{"compound": "TaVTi₄Ga₂", "space_group": "I4/mmm", "method": "HSE06", "remark": "another spin order may be lower", "magnetic moment [μB per formula unit]": 3.45}
{"compound": "zinc-blende gallium(III) phosphide", "method": "HSE06+D3", "total magnetic moment [μB per formula unit]": 0.00}
{"compound": "Ca₂Pb₂CuFeO₆", "space_group": "Pnc2", "method": "r²SCAN+U", "net magnetic moment [μB per formula unit]": 0.00}
{"compound": "Cr7C3", "space_group": "Pnma", "method": "revTPSS", "total magnetic moment per formula unit [μB]": 0.00}
{"compound": "Zn₃CoF₈", "space_group": "C2/m", "method": "r²SCAN+rVV10", "remark": "another spin order may be lower", "total spin moment [μB per formula unit]": 3.0}
{"compound": "Pr₂RuCd₄", "space_group": "P4/nmm", "method": "r2SCAN", "remark": "4f moments left out", "M_tot per f.u. [μB]": 0.00}
{"compound": "HfHgB", "space_group": "P-3m1", "method": "r2SCAN", "magnetic moment [μB per formula unit]": 0.00}
{"compound": "Hf₇SiO₁₆", "space_group": "P1", "method": "r2SCAN", "net moment [μB/formula unit]": 0.00}
{"compound": "barium tin tetrafluoride (BaSnF₄)", "space_group": "P4/nmm", "method": "r2SCAN", "total spin moment [μB/formula unit]": 0.00}
{"compound": "Na₂FeGeCl₆", "space_group": "P1", "method": "r²SCAN+U", "net moment [μB/formula unit]": 0.00}
{"compound": "Rh₅As₄P", "space_group": "P2₁/c", "method": "r²SCAN+rVV10", "magnetic moment per formula unit [μB]": 0.00}
{"compound": "ScTaSbO₆", "space_group": "P4₂nm", "method": "r2SCAN", "total magnetic moment per formula unit [μB]": 0.00}
{"compound": "BaOs₂P₂", "space_group": "I4/mmm", "method": "PBE", "total magnetic moment [μB per formula unit]": 0.00}
{"compound": "Cs2NpI6", "space_group": "Fm-3m", "method": "PBEsol+SOC", "remark": "another spin order may be lower", "M_tot per f.u. [μB]": 2.72}
{"compound": "IrCo₈", "space_group": "I4/mmm", "method": "SOGGA", "net moment [μB/formula unit]": 13.03}
{"compound": "RbNi₂As₂", "space_group": "I4/mmm", "method": "r2SCAN", "total spin moment [μB per formula unit]": 0.00}